At the r2SCAN+rVV10 level, the Mg-Ag-Bi compound MgAgBi [R3m, #160] shows a width of the hyperbolic region of 0.00 eV and a ⟨ε2^inter⟩ (800–2500 nm) of 20.

At the r2SCAN+rVV10 level, the copper telluride CuTe₂ [P-3m1, #164] shows a width of the hyperbolic region of 0.00 eV and a ⟨ε2^inter⟩ (800–2500 nm) of 51.

According to r2SCAN, the Ti-Rh-Cu compound Ti₄RhCu [Cmmm, #65] has a width of the hyperbolic region of 0.00 eV and a ⟨ε2^inter⟩ (800–2500 nm) of 54.

According to r2SCAN, the La-Au-In compound LaAu₂In₃ [C2/m, #12] has a width of the hyperbolic region of 0.00 eV and a ⟨ε2^inter⟩ (800–2500 nm) of 52.

At the r2SCAN level, the Mo-Ni-Ga compound MoNiGa [Imma, #74] shows a width of the hyperbolic region of 0.00 eV and a ⟨ε2^inter⟩ (800–2500 nm) of 44.

According to r2SCAN, MgGa2Al [P4/mmm] has a width of the hyperbolic region of 0.00 eV and a ⟨ε2^inter⟩ (800–2500 nm) of 42.

At the r2SCAN level, the Y-Pd-Pt compound YPd₂Pt₃ [P6/mmm, #191] shows a width of the hyperbolic region of 0.00 eV and a ⟨ε2^inter⟩ (800–2500 nm) of 41.

At the r2SCAN level, Pd2GeAs [Pmc21] shows a width of the hyperbolic region of 0.00 eV and a ⟨ε2^inter⟩ (800–2500 nm) of 46.

According to r2SCAN, the Ba-Ag-Ga-Sn compound BaAg₂GaSn [P4/nmm, #129] has a width of the hyperbolic region of 0.18 eV and a ⟨ε2^inter⟩ (800–2500 nm) of 35.

According to r2SCAN, BaPdPt2In4 [R-3m] has a width of the hyperbolic region of 0.00 eV and a ⟨ε2^inter⟩ (800–2500 nm) of 36.

At the r2SCAN level, the Sc-Ni-Pd compound Sc₃NiPd₂ [P-3m1, #164] shows a width of the hyperbolic region of 0.00 eV and a ⟨ε2^inter⟩ (800–2500 nm) of 9.6.

At the r2SCAN level, ScHf4Zr3N8 [R-3m] shows a width of the hyperbolic region of 0.00 eV and a ⟨ε2^inter⟩ (800–2500 nm) of 17.

At the r2SCAN level, the Mg-Ag-Zn compound MgAg₃Zn [C2/c, #15] shows a width of the hyperbolic region of 0.00 eV and a ⟨ε2^inter⟩ (800–2500 nm) of 26.

At the r2SCAN level, the Y-Rh-Au compound Y₆Rh₅Au [Cmmm, #65] shows a width of the hyperbolic region of 0.00 eV and a ⟨ε2^inter⟩ (800–2500 nm) of 31.

According to r2SCAN, the palladium germanide PdGe₄ [Ccce, #68] has a width of the hyperbolic region of 0.00 eV and a ⟨ε2^inter⟩ (800–2500 nm) of 72.

At the r2SCAN level, the bismuth niobium sulfide Bi₂Nb₃S₆ [P6₃/mcm, #193] shows a width of the hyperbolic region of 0.00 eV and a ⟨ε2^inter⟩ (800–2500 nm) of 6.4.

At the r2SCAN level, Mg₂NSb [R-3m, #166] shows a width of the hyperbolic region of 1.44 eV and a ⟨ε2^inter⟩ (800–2500 nm) of 2.3.

According to r2SCAN, the Y-Co-In compound Y₂Co₂In [Immm, #71] has a width of the hyperbolic region of 0.00 eV and a ⟨ε2^inter⟩ (800–2500 nm) of 36.

At the r2SCAN level, the scandium hafnium sulfide ScHf₃S₆ [C2/m, #12] shows a width of the hyperbolic region of 0.20 eV and a ⟨ε2^inter⟩ (800–2500 nm) of 7.3.

At the r2SCAN level, the Sr-Mg-Ag compound Sr₂Mg₆Ag₃ [P-62m, #189] shows a width of the hyperbolic region of 0.00 eV and a ⟨ε2^inter⟩ (800–2500 nm) of 35.

At the r2SCAN level, the Sr-Ni-Zn compound Sr₂NiZn₃ [Pmm2, #25] shows a width of the hyperbolic region of 0.00 eV and a ⟨ε2^inter⟩ (800–2500 nm) of 25.

At the r2SCAN level, the Ba-Rh-Ga compound BaRhGa₆ [P4/mmm, #123] shows a width of the hyperbolic region of 0.00 eV and a ⟨ε2^inter⟩ (800–2500 nm) of 43.

According to r2SCAN, the Sc-Mg-Au compound Sc₂MgAu [P4/mmm, #123] has a width of the hyperbolic region of 0.00 eV and a ⟨ε2^inter⟩ (800–2500 nm) of 25.

At the r2SCAN level, Hf3TiC2Se2 [P3m1] shows a width of the hyperbolic region of 0.00 eV and a ⟨ε2^inter⟩ (800–2500 nm) of 32.